Task: estimate the PBE result for monoclinic Mg3In3Ge2 in #6.
Answer: cell volume V (Z = 1) 182.7 Å³

Task: estimate the SevenNet-l3i5 (machine-learned potential) result for Cs2FeCl4 in I4/mmm.
Answer: conventional cell volume 447.5 Å³ and number of formula units Z 2

Task: estimate the MACE-MPA-0 (machine-learned potential) result for tetragonal Ca2FeTaO6 in #123.
Answer: volume of the unit cell (Z = 1) 126.0 Å³ and volume per atom 12.60 Å³

Task: estimate the r²SCAN result for monoclinic MgNiPt4Zn4 in #6.
Answer: unit cell volume (20 atoms) 279.2 Å³

Q: What does r²SCAN give for monoclinic BeAl4S7 in #9?
A: The unit cell volume is 980.2 Å³, the number of atoms in the cell is 48 and the volume per atom is 20.42 Å³.

Task: estimate the MACE-MPA-0 (machine-learned potential) result for orthorhombic SnSiO4 in #20.
Answer: unit cell volume 430.3 Å³, number of formula units Z 4 and volume per atom 17.93 Å³

Q: What does SevenNet-l3i5 (machine-learned potential) give for Ta12RhAuSb2 in Pmm2?
A: The unit cell volume is 291.9 Å³ and the number of atoms in the cell is 16.

Q: What does HSE06 give for Pd9Al2Sn in P-3m1?
A: The cell volume V (12 atoms) is 180.4 Å³.

Task: estimate the r2SCANh result for monoclinic ZnTeO4 in #13.
Answer: unit-cell volume (Z = 2) 132.6 Å³

Task: estimate the r²SCAN result for tetragonal Ge3P4 in #121.
Answer: unit-cell volume 288.5 Å³ and number of formula units Z 2

Task: estimate the HSE06 result for hexagonal Mn3Ge in #194.
Answer: unit cell volume 132.3 Å³ and number of formula units Z 2

Q: What does MACE-MPA-0 (machine-learned potential) give for orthorhombic Ta2WSi6 in #21?
A: The cell volume V (18 atoms) is 253.1 Å³.

Q: What does PBEsol give for HfZrSb in C2/c?
A: The unit cell volume is 520.1 Å³, the number of formula units Z is 8 and the volume per atom is 21.67 Å³.

Task: estimate the HSE06 result for Ba2BiSbO6 in R-3.
Answer: unit cell volume (hexagonal axes) 469.2 Å³ and number of formula units Z 3

Task: estimate the PBEsol result for tetragonal RhNi3Al4 in #123.
Answer: volume of the conventional unit cell (8 atoms) 97.07 Å³

Q: What does PET-OMat-S (machine-learned potential) give for rhombohedral In4Al3Sb2As5 in #160?
A: The volume of the unit cell (hexagonal axes) is 1209 Å³, the number of formula units Z is 3 and the volume per atom is 28.80 Å³.

Q: What does r2SCAN+rVV10 give for monoclinic Sn3(PO4)2 in #14?
A: The cell volume V is 809.6 Å³, the number of formula units Z is 4 and the volume per atom is 15.57 Å³.

Q: What does r2SCAN+rVV10 give for MgMoSe4 in C2/c?
A: The unit cell volume is 587.6 Å³, the number of formula units Z is 4 and the volume per atom is 24.48 Å³.

Task: estimate the MACE-MPA-0 (machine-learned potential) result for tetragonal Ga2Al3P5 in #119.
Answer: unit-cell volume (20 atoms) 415.9 Å³

Q: What does r²SCAN give for rhombohedral MgIr3Si7 in #167?
A: The cell volume (hexagonal axes, 66 atoms) is 976.1 Å³.

Task: estimate the PBE+D3(BJ) result for GaNbTe4 in P2/m.
Answer: unit-cell volume 161.0 Å³ and number of atoms in the cell 6

Task: estimate the LDA result for monoclinic Bi4As3Se in #6.
Answer: volume of the unit cell 214.3 Å³ and number of atoms in the cell 8

Task: estimate the PBE+U result for Ge2ZrTiO6 in Fm-3m.
Answer: unit cell volume (40 atoms) 520.4 Å³

Task: estimate the MACE-MPA-0 (machine-learned potential) result for hexagonal NbCoSi in #189.
Answer: unit-cell volume 120.9 Å³ and number of atoms in the cell 9

Task: estimate the r2SCAN+rVV10 result for klockmannite CuSe in #194.
Answer: volume of the conventional unit cell (Z = 6) 235.0 Å³ and volume per atom 19.58 Å³

Q: What does r²SCAN give for tetragonal CdHgZn2S4 in #82?
A: The volume of the unit cell (16 atoms) is 357.5 Å³.

Q: What does r2SCAN+rVV10 give for tetragonal Hg3Te2Se in #131?
A: The cell volume (Z = 2) is 492.6 Å³.

Q: What does PBEsol give for tetragonal YNiHgSi2 in #119?
A: The conventional cell volume (10 atoms) is 169.0 Å³ and the volume per atom is 16.90 Å³.

Q: What does r2SCAN+rVV10 give for monoclinic K3PtP2 in #15?
A: The unit-cell volume is 681.4 Å³ and the number of formula units Z is 4.

Q: What does PBEsol give for monoclinic KBiSTe in #8?
A: The conventional cell volume (Z = 8) is 1025 Å³ and the volume per atom is 32.03 Å³.

Q: What does PBE+U give for hexagonal Mg4InCrO7 in #194?
A: The volume of the unit cell is 318.5 Å³ and the number of formula units Z is 2.

Q: What does PBEsol give for tetragonal CdCN2 in #122?
A: The unit cell volume is 532.0 Å³ and the number of formula units Z is 8.